Cd6ClHS7Zn (Pmn21) by r²SCAN => total magnetic moment per formula unit 0.00 μB
Co2In5Zr4 (P2/m) by r²SCAN => total magnetic moment per formula unit 0.00 μB
KTe2Y (R-3m) by r2SCAN+rVV10 => total magnetic moment per formula unit 0.00 μB
GeO4V (I41md) by r2SCAN+U => total magnetic moment per formula unit 0.00 μB
As2CuY (P21/m) by r²SCAN => total magnetic moment per formula unit 0.00 μB
half-Heusler BiDyPt by r²SCAN (remark: other calculations of this phase find no net moment) => total magnetic moment per formula unit 4.88 μB
Hg2MnO6Ti (P4/mmm) by PBE+U (remark: another spin order may be lower) => total magnetic moment per formula unit 3.19 μB
Lu(BF4)F2 (P-42m) by r²SCAN => total magnetic moment per formula unit 0.00 μB
MnZrF6 (R-3) by mBEEF (remark: other calculations of this phase find no net moment) => total magnetic moment per formula unit 5.00 μB
Cs2MnSnS4 (Fddd) by r2SCAN+rVV10 => total magnetic moment per formula unit 0.00 μB
LaNiO2 (P4/mmm) by r2SCAN+U => total magnetic moment per formula unit 0.00 μB
FeCoAgPb (F-43m) by GGA-PBEsol (remark: another spin order may be lower) => total magnetic moment per formula unit 4.33 μB
L12 MnPt3 (Pm-3m) by GGA-PBE => total magnetic moment per formula unit 4.23 μB
iron(III) arsenate (Pmn21) by r2SCAN+U => total magnetic moment per formula unit 0.00 μB
F48KNbPd7Zn7 (P1) by GGA-PBEsol => total magnetic moment per formula unit 0.00 μB
CoFeMoSi2Ta (Pmn21) by r2SCAN+rVV10 => total magnetic moment per formula unit 0.00 μB